At the DFT-r2SCAN level, Zr2MoSi2 (space group P4/mbm, no. 127) shows a ⟨q_Bader⟩(Zr) of 1.46 e, a ⟨q_Bader⟩(Mo) of -0.27 e and a ⟨q_Bader⟩(Si) of -1.32 e.
According to r2SCAN+rVV10, NaBiPaS4 (space group Imma, no. 74) has a cell volume per atom of 28.0 Å3/atom.
At the r2SCAN+rVV10 level, C6H6NNaO3S (space group P21/c, no. 14) shows a stiffness coefficient c46 of -1.2 GPa.
According to DFT-PBEsol, Sc2RuZn4 (space group P4/nmm) has a density of states within about 0.4 eV of the Fermi energy of 0.285 states/eV per atom, a Hill shear modulus of 63.68 GPa, a Hill-averaged Young's modulus of 161.2 GPa, an elastic stiffness constant C11 of 192.4 GPa, an elastic stiffness constant C12 of 87.99 GPa and an elastic stiffness constant C13 of 67.85 GPa.
According to DFT-r2SCAN, Mn5Ga6 (space group C2/m, no. 12) has a bulk modulus of 82 GPa.
At the r2SCAN+rVV10 level, Tm2(C2O4)3·6H2O (space group P-1, no. 2) shows a shortest H–O distance of 0.97 Å, a shortest C–O distance of 1.25 Å and a shortest Tm–O distance of 2.26 Å.
According to DFT-r2SCAN, SrCaTi2Pd4Sb4 (space group I-4, no. 82) has a crystallographic density D_x of 7.05 g/cm^3, an E_compound − E_competing phases of 31 meV atom⁻¹ and an atomization energy per atom of 4.12 eV/atom.
According to DFT-PBEsol, BeAg2SnSe4 (space group I-42m, no. 121) has a cell volume per atom of 23.8 Å3/atom.
At the r2SCAN+U level, La4Cu2ZnMoO12 (space group C2/m) shows an energy above the convex hull of 18 meV atom⁻¹ and a crystallographic density D_x of 5.72 g/cm^3.
At the DFT-r2SCAN level, Bi2Ge3S6 (space group C2/m, no. 12) shows a crystallographic density D_x of 5.16 g/cm^3.
At the SOGGA level, a substitutional Cu impurity at the Ir site (site 1 of 2) in NbWIr3Co3 (space group Amm2, no. 38) (1 in every 12 substituted) shows a density of states within about 0.4 eV of the Fermi energy of 0.735 states/eV per atom, a spin polarisation near the Fermi level of -6.66 %, a net spin magnetisation per cell of 4.751 μB and a largest atomic spin magnetic moment of 0.933 μB.
At the DFT-r2SCAN level, the (001) facet of MnRu6Si5 (space group Cmmm, no. 65) (top layer half a plane of Si, then 3 Ru) shows a mean in-plane tensile surface stress of 0.2 N/m.
At the DFT-r2SCAN level, Hf3Ru2Au (space group P4/mmm, no. 123) shows an ε_2^inter(0.5 eV) of 40, an ε_2^inter(0.75 eV) of 29, an ε_2^inter(1 eV) of 41, an ε_2^inter(1.25 eV) of 30, an ε_2^inter(1.5 eV) of 23 and an ε_2^inter(2 eV) of 16.
At the DFT-r2SCAN level, Zr3AuAl3Si2 (space group P-62m) shows a calculated fundamental gap including spin–orbit effects of 0.00 eV.
According to MACE-MPA-0 (machine-learned potential), NaBaCdBi (space group F-43m, no. 216) has a Hill shear modulus of 7.70 GPa, a Hill-averaged Young's modulus of 20.58 GPa, an elastic stiffness constant C11 of 33.85 GPa, an elastic stiffness constant C12 of 14.65 GPa, an elastic stiffness constant C44 of 6.64 GPa and a Poisson's ratio from the Hill-averaged bulk and shear moduli of 0.337.
According to DFT-r2SCAN, Fe3Co3Ni2 (space group Immm, no. 71) has a longitudinal sound speed in the polycrystalline material of 6.144 km s⁻¹, a polycrystalline transverse sound velocity of 3.261 km s⁻¹ and an elastic-constant Debye temperature T_D of 484.9 K.
According to HSE06+BSE, C2HgN2S2 (space group C2/m, no. 12) has a ground-state direct-exciton binding energy of 1.166 eV.
According to DFT-r2SCAN, SrMgZnGa2 (space group I-4m2, no. 119) has a partial DOS of Sr 4d states at E_F per eV and Sr atom of 0.38, a partial DOS of Zn 3d states at E_F per eV and Zn atom of 0.011, a partial DOS of Ga 4s states at E_F per eV and Ga atom of 0.035 and a partial DOS of Ga 4p states at E_F per eV and Ga atom of 0.56.
According to DFT-r2SCAN, Li3Pd2H7 (space group I4/mmm, no. 139) has a net magnetic moment μ of 0.00 μ_B/atom.
At the DFT-r2SCAN level, K2HfTe3O12 (space group R-3m, no. 166) shows an unsigned quadrupole coupling constant (QCC) of Hf of 637 MHz, a highest NQR transition frequency for Hf of 137 MHz, a principal component of the electric field gradient at the tellurium site of -17.7 ×10²¹ V/m² and a (V_xx − V_yy)/V_zz at the Te site of 0.27.
At the r2SCAN+rVV10 level, InTe (space group R-3m) (at 300 K) shows an intragrain lattice thermal conductivity along a for a grain size of 100 nm of 3.5 W m-1 K-1, a lattice thermal conductivity along the b axis within a single 100 nm grain of 3.5 W m-1 K-1 and a κ_L along c in a single 100 nm grain of 0.64 W m-1 K-1.
According to DFT-r2SCAN, KNbSiO5 (space group C2/c, no. 15) has a r2SCAN-calculated gap in the absence of spin-orbit effects of 3.28 eV.
At the r2SCAN+rVV10 with HSE06 band edges level, a substitutional C impurity at the N site in ThNBr (space group P4/nmm, no. 129) (at the defect's most favorable μ limit) (remark: further charges may be stable) shows a formation energy in the +3 charge state with the Fermi level at the valence band maximum of -3.32 eV, a formation energy in the +2 charge state with the Fermi level at the valence band maximum of -1.50 eV, a formation energy in the +1 charge state with the Fermi level at the valence band maximum of 0.65 eV, a formation energy in the 0 charge state with the Fermi level at the valence band maximum of 1.61 eV and a formation energy in the -1 charge state with the Fermi level at the valence band maximum of 2.99 eV.
At the DFT-r2SCAN level, CsGa3(SeO3)2F6 (space group P63mc) shows a shortest Se–O distance of 1.70 Å, a shortest Ga–O distance of 1.89 Å, a shortest Ga–F distance of 1.93 Å and a shortest Cs–F distance of 3.17 Å.